Computed values

Calculations on Al2InN3 [Cc] with r²SCAN yield a cell volume V (24 atoms) of 285.8 Å³.
Calculations on Al2NbO6Sr [R32] with PBEsol yield a cell volume (hexagonal axes) of 302.8 Å³ and a number of atoms in the cell of 30.